{"formula": "Ga1 Ni6 Te2", "sg": "I4mm, no. 107", "xc": "r2SCAN", "energy of formation [eV per atom]": -0.20}
{"formula": "C1 Hf1 N4 Th1", "sg": "Cmcm, no. 63", "xc": "r2SCAN", "energy of formation [eV per atom]": -1.33}
{"formula": "B4 Ca1 Hg1 O8", "sg": "P-1, no. 2", "xc": "r2SCAN", "energy of formation [eV per atom]": -2.42}
{"formula": "Al2 B5 Ga1 N8", "sg": "Pm, no. 6", "xc": "LDA", "remark": "doubtful: it includes the strain energy of another functional's geometry", "energy of formation [eV per atom]": -1.19}
{"formula": "Al2 Cl8 Mn1", "sg": "C2/m, no. 12", "xc": "r2SCAN+U", "energy of formation [eV per atom]": -1.72}
{"formula": "Cu2AlBS4", "sg": "I-42m", "xc": "r2SCAN", "energy of formation [eV per atom]": -0.66}
{"formula": "Al5 Co2 Ga1", "sg": "P-6m2, no. 187", "xc": "PBE", "energy of formation [eV per atom]": -0.36}
{"formula": "Ba1 Cr1 F6", "sg": "R-3m, no. 166", "xc": "PBE", "energy of formation [eV per atom]": -3.08}
{"formula": "PbTeO3", "sg": "P21/c", "xc": "rev-vdW-DF2", "energy of formation [eV per atom]": -1.19}
{"formula": "In3 Y4 Zr1", "sg": "P-31m, no. 162", "xc": "r2SCAN", "energy of formation [eV per atom]": -0.48}
{"formula": "chalcopyrite AgAlSe2", "xc": "r2SCAN", "energy of formation [eV per atom]": -0.74}
{"formula": "BaRuP", "sg": "P4/nmm", "xc": "r2SCAN+rVV10", "energy of formation [eV per atom]": -0.97}
{"formula": "CsAlAsBr7", "sg": "P3m1", "xc": "r2SCAN+rVV10", "energy of formation [eV per atom]": -1.13}
{"formula": "Cl6 Nb1 Tl1", "sg": "R-3, no. 148", "xc": "r2SCAN+rVV10", "energy of formation [eV per atom]": -1.52}
{"formula": "Ba1 H1 O3 P1", "sg": "R3m, no. 160", "xc": "r2SCAN+rVV10", "energy of formation [eV per atom]": -2.45}
{"formula": "Cl3 S1 Ta1", "sg": "Immm, no. 71", "xc": "PBE", "energy of formation [eV per atom]": -1.22}
{"formula": "Be4 S5 Zn1", "sg": "Imm2, no. 44", "xc": "HSE06", "energy of formation [eV per atom]": -1.13}
{"formula": "As4 Ca1 Fe4 Sr1", "sg": "Cmmm, no. 65", "xc": "revTPSS", "remark": "doubtful: it includes the strain energy of another functional's geometry", "energy of formation [eV per atom]": -0.51}
{"formula": "La1 Ni2 O4", "sg": "I41/a, no. 88", "xc": "PBE", "energy of formation [eV per atom]": -1.78}
{"formula": "As1 Cu1 Te2", "sg": "P63mc, no. 186", "xc": "PBE", "energy of formation [eV per atom]": 0.02}
{"formula": "Au1 Na2", "sg": "I4/mcm, no. 140", "xc": "PBEsol", "energy of formation [eV per atom]": -0.22}
{"formula": "As1 Hg1 O3", "sg": "P-31m, no. 162", "xc": "r2SCAN", "energy of formation [eV per atom]": -1.05}
{"formula": "Cd3Te3O8Cl2", "sg": "P21212", "xc": "r2SCAN+D4", "energy of formation [eV per atom]": -1.25}
{"formula": "Co1 F8 V1", "sg": "P21, no. 4", "xc": "r2SCAN+U", "energy of formation [eV per atom]": -2.52}